First-principles data

Task: estimate the MACE-MPA-0 (machine-learned potential) result for ScGa2AlN4 in P4mm.
Answer: unit cell volume 80.29 Å³ and number of atoms in the cell 8

Q: What does DFT (PBEsol) give for SrAl3Si in P4/nmm?
A: The unit cell volume (Z = 2) is 208.2 Å³.